Formula, Space group, Method, Remark, Result
CaZnF₄, "Cmc2₁, No. 36", DFT-r2SCAN, -, volume of the unit cell (Z = 4) 307.0 Å³
GaAl2Sb3, I-4m2, DFT-PBE, -, volume of the unit cell 364.8 Å³; number of formula units Z 2
La₉Si₆O₂₆, "P3, No. 143", DFT-r2SCAN, -, volume of the unit cell (Z = 1) 590.8 Å³; volume per atom 14.41 Å³
hcp Re, -, DFT-PBEsol, -, volume of the unit cell 29.11 Å³; number of atoms in the cell 2; volume per atom 14.55 Å³
NiAu₅In₄, "C2/m, No. 12", DFT-PBEsol, -, volume of the unit cell (Z = 2) 398.1 Å³
Sr₂SCl₂, "R3̄m, No. 166", vdW-DF3-opt2, -, "volume of the unit cell (hexagonal axes, 15 atoms) 439.8 Å³"
SnGeO₄, "P2/c, No. 13", DFT-HSE06, -, volume of the unit cell 124.6 Å³; number of atoms in the cell 12
MnAuSb, F-43m, DFT-PBEsol, not the ground state, volume of the unit cell 254.8 Å³; number of atoms in the cell 12; volume per atom 21.24 Å³